r2SCAN+rVV10 predicts that SrGa2As2 in R-3m has a magnetic moment of 0.00 μB/formula unit.

r²SCAN gives MnCo3Ge2 in P-3m1 a magnetic moment of 6.09 μB/formula unit.

HSE gives Mo2V2S3Te5 in P3m1 (remark: another spin order may be lower) a magnetic moment per formula unit of 2.14 μB.

r²SCAN predicts that Nb3B2H3 in Pmmn has a net moment of 0.00 μB/formula unit.

r²SCAN gives GdY3Sc4O12 in Pm (remark: another spin order may be lower) a magnetic moment of 7.0 μB per formula unit.

r2SCAN+rVV10 gives Hf9Os7Hg2Bi2 in P4mm a total magnetic moment per formula unit of 0.00 μB.

r²SCAN predicts that Ca35PdN12Te18 in P1 has a net magnetic moment of 0.00 μB/formula unit.

r²SCAN predicts that PbHfN2 in P4/nmm has a total magnetic moment per formula unit of 0.00 μB.

WC predicts that L21 Co2FeSn has a total magnetic moment of 5.31 μB/formula unit.

GGA-PBE predicts that GaFeO3 in R32 (remark: not the ground state) has a net magnetic moment of 5.00 μB/formula unit.

r²SCAN gives SrCoAl4 in Pmma a magnetic moment per formula unit of 0.00 μB.

HSEsol predicts that BaNdMn2O5 in P4/mmm (remark: other calculations of this phase find no net moment) has a total magnetic moment of 12.00 μB/formula unit.

r2SCAN+rVV10 predicts that Li2InAlTe4 in C2 has a magnetic moment per formula unit of 0.00 μB.

SCAN predicts that C40 VSi2 in P6_422 has a total magnetic moment of 0.30 μB per formula unit.

r²SCAN gives Ti2GeSi in Amm2 a total spin moment per formula unit of 0.00 μB.

r2SCAN+U gives Mn2Si(P2O7)2 in C2/c a net magnetic moment of 0.00 μB/formula unit.

r2SCAN+rVV10 predicts that BiZn7O3F13 in P2_1/m has a total magnetic moment of 0.00 μB per formula unit.

GGA-PBEsol gives SrPdO2 in P4/mmm a total spin moment of 0.00 μB per formula unit.

LDA (VWN) gives Mg2LaNi9 in R-3m (remark: doubtful) a net moment of 0.00 μB/formula unit.

r²SCAN predicts that La2Rh3C2 in P1 has a net moment of 0.00 μB/formula unit.

r2SCAN+rVV10 gives TeSe2 in C2 a net moment per formula unit of 0.00 μB.

r²SCAN predicts that Ba2AlNbO6 in Fm-3m has a net moment of 0.00 μB/formula unit.

WC predicts that Cr2FeAl in F-43m (remark: doubtful) has a total magnetic moment per formula unit of 1.02 μB.

r²SCAN gives LiCuFe2S4 in Fmm2 a net moment per formula unit of 0.00 μB.

vdW-DF-cx gives Na2Ti2Sb2O in I4/mmm a magnetic moment of 0.00 μB/formula unit.

r²SCAN predicts that EuIn2Ga8HfF36 in C2 (remark: the magnetic order is undecided) has a total spin moment of 6.67 μB/formula unit.

r²SCAN gives ThZn12 in I4/mmm a total magnetic moment per formula unit of 0.00 μB.

r2SCAN+rVV10 gives Ta3Al2N in P4_132 a total magnetic moment per formula unit of 0.00 μB.

DFT-LDA predicts that Fe2CoNi in Cmcm (remark: another spin order may be lower) has a magnetic moment of 7.50 μB per formula unit.

r2SCAN+rVV10 predicts that BaGa2Se4 in I422 has a magnetic moment per formula unit of 0.00 μB.

r²SCAN predicts that RaBiO3 in Imma has a total magnetic moment of 0.00 μB/formula unit.

r²SCAN gives LaIrBH in P4/nmm a net magnetic moment of 0.00 μB/formula unit.